[GGA-PBEsol] CoCuZnAl [Cmm2] (remark: doubtful: it relaxed to a cell whose proportions differ from the given one's by over 8%): total magnetic moment per atom = 0.02 μ_B/atom
[r2SCAN+U] Y2AlCrO6 [P2_1/c]: total magnetic moment per atom = 0.00 μ_B/atom
[r2SCAN+rVV10] MgZn3Se4 [P-43m]: total magnetic moment per atom = 0.00 μ_B/atom
[r²SCAN] Ni2Cu7 [P-31m]: total magnetic moment per atom = 0.02 μ_B/atom
[r²SCAN] La2NpPuN6 [P2_1/c]: total magnetic moment per atom = 0.00 μ_B/atom
[r2SCAN+U] Ti5O8 [Cmcm]: total magnetic moment per atom = 0.00 μ_B/atom
[BEEF-vdW] FeAl [Pm-3m] (remark: in its own antiferromagnetic order): total magnetic moment per atom = 0.00 μ_B/atom
[r²SCAN] GeTaO4 [P2_12_12_1]: total magnetic moment per atom = 0.00 μ_B/atom
[mTASK] ScFe4Si2 [P42/mnm]: total magnetic moment per atom = 1.33 μ_B/atom
[r2SCAN0] Cs2BeCl4 [Pnma]: total magnetic moment per atom = 0.00 μ_B/atom
[r2SCAN+U] Li5NiMn2O8 [C2/m] (remark: the magnetic order is undecided): total magnetic moment per atom = 0.44 μ_B/atom
[r²SCAN] LaPdF6 [Fm-3m]: total magnetic moment per atom = 0.00 μ_B/atom